formula & space group & theory & result \\
\hline
orthorhombic NbMoO$_5$ & No. 38 & PET-OMat-S (machine-learned potential) & volume of the unit cell 197.3 Å³; number of atoms in the cell 14; volume per atom 14.10 Å³ \\
(AsBr2Cl2)(BrCl2) & P21212 & r²SCAN+D4 & volume of the unit cell (Z = 2) 544.3 Å³; volume per atom 34.02 Å³ \\
orthorhombic Zr$_3$Ti$_3$In$_2$C$_2$ & No. 47 & PBE & volume of the unit cell (10 atoms) 172.7 Å³ \\
LiNbO3-type ZnSnO3 & R3c & HSE06 & volume of the unit cell (hexagonal axes, Z = 6) 338.2 Å³ \\